CaHg2 [P6/mmm] / r2SCAN / 400–700 nm absorption cross section per volume of a sphere in water in the small-particle limit: 30 μm²/μm³ / 700–1350 nm absorption cross section per volume of a sphere in water in the small-particle limit: 3.6 μm²/μm³
MgHgS2 [P-4m2] / r2SCAN / minimum magnesium–sulfur bond distance d_min: 2.45 Å / minimum mercury–sulfur bond distance d_min: 2.56 Å
ZrNi2Al3 [P6/mmm] / r2SCAN / PDOS(E_F) of zirconium 4d orbitals per eV per atom of Zr: 0.64 / PDOS(E_F) of nickel 3d orbitals per eV per atom of Ni: 0.42 / PDOS(E_F) of aluminum 3p orbitals per eV per atom of Al: 0.22
CsKZrS3 [C2/c], Tb dopant on a K site / r2SCAN+rVV10 with HSE06 band edges (remark: further charges may be stable) / number of unpaired spins in the +2 charge state (4f electrons not counted): 0.00 / number of unpaired spins in the +1 charge state (4f electrons not counted): 1
Cu4ZnGe2S7 [Cc] / r2SCAN / shear modulus: 37 GPa / elastic modulus: 97 GPa
In7GaSb5As3 [P3m1], at 8 GPa / PBEsol / calculated E_gap: 0.00 eV
LiCoPO4 [C2/c] / r2SCAN+U / F_vib including zero-point energy at 50 K: 87 meV/atom / F_vib including zero-point energy at 100 K: 86 meV/atom / F_vib including zero-point energy at 200 K: 79 meV/atom / F_vib including zero-point energy at 298 K: 66 meV/atom / F_vib including zero-point energy at 600 K: -5 meV/atom / F_vib including zero-point energy at 1000 K: -152 meV/atom
CaMgBiI [R-3m] / evGW0@r2SCAN / calculated smallest direct gap: 2.670 eV